Calculated properties

1. a-Hf₁₆.₆₇Si₁₆.₆₇O₆₆.₆₇, C on the Si site, mean of the individual site values: HSE06 (remark: this method failed its lab check; a learned potential made the glass; only 3 of 6 sites gave a value) defect U_eff, charge state -1 -1.23 eV
2. amorphous MgAl2O4, interstitial Cu, mean over sites: HSE06 (remark: this method failed its lab check; a learned potential made the glass) defect U_eff, charge state +1 2.76 eV, defect U_eff, charge state 0 -0.43 eV